DFT results

NiO2F (No. 20) / r2SCAN+U / average on-site force constant of Ni 223 N/m / average on-site force constant of O 281 N/m / average on-site force constant of F 155 N/m
sodalite-type tetracalcium trialuminate / DFT (r2SCAN) / average on-site force constant of Ca 140 N/m / average on-site force constant of Al 478 N/m / average on-site force constant of O 271 N/m
CsEr2Ag3Te5 (Cmcm) / r2SCAN+rVV10 / average on-site force constant of Cs 31 N/m / average on-site force constant of Ag 46 N/m / average on-site force constant of Er 83 N/m / average on-site force constant of Te 93 N/m
InScY2S6 (No. 146) / DFT (r2SCAN) / average on-site force constant of Y 130 N/m / average on-site force constant of Sc 120 N/m / average on-site force constant of In 105 N/m / average on-site force constant of S 107 N/m
AgPd2Ca2 (No. 71) / DFT (r2SCAN) / average on-site force constant of Ca 60 N/m / average on-site force constant of Pd 82 N/m / average on-site force constant of Ag 84 N/m
3R-molybdenum sulfide selenide / r2SCAN+rVV10 / average on-site force constant of Mo 382 N/m / average on-site force constant of Se 196 N/m / average on-site force constant of S 200 N/m
PtNi3Si4 (No. 11) / DFT (r2SCAN) / average on-site force constant of Ni 160 N/m / average on-site force constant of Pt 216 N/m / average on-site force constant of Si 167 N/m
ordered Cd0.25Zn0.75Te (No. 215) / r2SCAN+rVV10 / average on-site force constant of Cd 90 N/m / average on-site force constant of Zn 82 N/m / average on-site force constant of Te 120 N/m
C5H6O6U (No. 14) / r2SCAN+rVV10 / average on-site force constant of U 772 N/m / average on-site force constant of H 227 N/m / average on-site force constant of C 825 N/m / average on-site force constant of O 356 N/m
VMgCaO4F (No. 15) / DFT (r2SCAN) / average on-site force constant of Ca 104 N/m / average on-site force constant of Mg 188 N/m / average on-site force constant of V 831 N/m / average on-site force constant of O 246 N/m / average on-site force constant of F 144 N/m
SnHgAg2Te2Se2 (No. 5) / r2SCAN+rVV10 / average on-site force constant of Ag 53 N/m / average on-site force constant of Hg 58 N/m / average on-site force constant of Sn 157 N/m / average on-site force constant of Te 105 N/m / average on-site force constant of Se 108 N/m
BiMgRuO6 (P-31c) / DFT (r2SCAN) / average on-site force constant of Bi 384 N/m / average on-site force constant of Mg 91 N/m / average on-site force constant of Ru 569 N/m / average on-site force constant of O 193 N/m
Ga2CaAs2 (No. 194) / DFT (r2SCAN) / average on-site force constant of Ca 70 N/m / average on-site force constant of Ga 128 N/m / average on-site force constant of As 131 N/m
ordered GaSb0.25As0.75 (No. 215) / r2SCAN+rVV10 / average on-site force constant of Ga 147 N/m / average on-site force constant of Sb 188 N/m / average on-site force constant of As 170 N/m
Ca2(CO3)F2 (Pbcn) / DFT (r2SCAN) / average on-site force constant of Ca 126 N/m / average on-site force constant of C 913 N/m / average on-site force constant of O 398 N/m / average on-site force constant of F 86 N/m
ThTe2I2 (C2/m) / r2SCAN+rVV10 / average on-site force constant of Th 158 N/m / average on-site force constant of Te 92 N/m / average on-site force constant of I 58 N/m